1. La(111)/Mg-terminated KMgF3(001) stack: r2SCAN+rVV10 with HSE06 band edges electron Schottky barrier 2.53 eV
2. hexagonal PtSb(10-11) contact on hexagonal In2Se3(10-10): r2SCAN+rVV10 with HSE06 band edges (remark: this method failed a lab check: a barrier's change between two metals on one substrate) electron Schottky barrier 0.71 eV, hole Schottky barrier 1.16 eV
3. trigonal Ta2N(10-10) contact on cubic C(110): r2SCAN+rVV10 with HSE06 band edges (remark: this method failed a lab check: a barrier's change between two metals on one substrate) electron Schottky barrier 3.97 eV, hole Schottky barrier 1.34 eV
4. TiN(001)/PbWO4(101) stack: r2SCAN+rVV10 with HSE06 band edges electron Schottky barrier 0.90 eV
5. Ir(001)/Sr-terminated SrHfO3(101) stack: r2SCAN+rVV10 with HSE06 band edges electron Schottky barrier 2.61 eV
6. I4/m Nb5Te4(110) on P63mc AlN(11-20): r2SCAN+rVV10 with HSE06 band edges (remark: this method failed a lab check: a barrier's change between two metals on one substrate) electron Schottky barrier 2.72 eV, hole Schottky barrier 2.92 eV
7. ScPd2Ga on InP(001): r2SCAN with HSE06 band edges (remark: this method failed its lab check) electron Schottky barrier 0.27 eV, hole Schottky barrier 1.07 eV
8. Gd5Si3 on Si(111): r2SCAN with HSE06 band edges (remark: 4f levels left out) electron Schottky barrier 0.270 eV, hole Schottky barrier 0.849 eV